{"formula": "La3Te2S", "sg": "I4/mmm", "xc": "PET-OMAD-S (machine-learned potential)", "unit cell volume [Å³]": 360.0, "number of formula units Z": 2}
{"formula": "Na3BiSe3", "sg": "P213", "xc": "DFT-LDA", "unit-cell volume [Å³]": 666.9, "number of formula units Z": 4}
{"formula": "InAl6Sb7", "sg": "R3m", "xc": "r2SCAN meta-GGA", "unit-cell volume (hexagonal axes) [Å³]": 1270, "number of formula units Z": 3}
{"formula": "Sn3Ge3SeSTe4", "sg": "Cm", "xc": "PET-OMat-S (machine-learned potential)", "unit-cell volume (24 atoms) [Å³]": 695.5, "volume per atom [Å³]": 28.98}
{"formula": "Y3SbSe2", "sg": "Immm", "xc": "r2SCAN meta-GGA", "volume of the conventional unit cell (Z = 2) [Å³]": 311.2, "volume per atom [Å³]": 25.93}
{"formula": "MgAg2In", "sg": "Fm-3m", "xc": "GGA-PBE", "volume of the conventional unit cell (16 atoms) [Å³]": 311.9, "volume per atom [Å³]": 19.50}
{"formula": "ZrNiAuAl", "sg": "P-6m2", "xc": "GGA-PBEsol", "cell volume (Z = 2) [Å³]": 129.4}
{"formula": "MnReAl10", "sg": "Imm2", "xc": "HSE06 hybrid DFT", "volume of the conventional unit cell (24 atoms) [Å³]": 345.6, "volume per atom [Å³]": 14.40}
{"formula": "MgSc3Ru2", "sg": "P4/mmm", "xc": "GGA-PBEsol", "volume of the unit cell [Å³]": 110.3, "number of atoms in the cell": 6, "volume per atom [Å³]": 18.38}
{"formula": "Ca16HfGe15O48", "sg": "P-1", "xc": "r2SCANh", "unit cell volume (80 atoms) [Å³]": 832.8}
{"formula": "ZnSb6O13", "sg": "R3", "xc": "r2SCAN meta-GGA", "unit cell volume (hexagonal axes) [Å³]": 849.6, "number of atoms in the cell": 60}
{"formula": "Tl3NbS4", "sg": "Pnma", "xc": "r2SCAN+rVV10", "conventional cell volume [Å³]": 918.4, "number of formula units Z": 4}
{"formula": "Y3Rh2CoGa8", "sg": "Immm", "xc": "GGA-PBE", "unit cell volume (Z = 2) [Å³]": 505.7}
{"formula": "Zn3SSeTe", "sg": "P3m1", "xc": "GGA-PBE", "unit cell volume [Å³]": 290.6, "number of formula units Z": 2}
{"formula": "NaAlPo2", "sg": "I4/mcm", "xc": "r2SCAN meta-GGA", "conventional cell volume [Å³]": 509.6, "number of formula units Z": 4, "volume per atom [Å³]": 31.85}
{"formula": "Ca2Ag7AuP4", "sg": "Pm", "xc": "PET-MAD-S 1.6 (machine-learned potential)", "conventional cell volume (Z = 1) [Å³]": 263.0}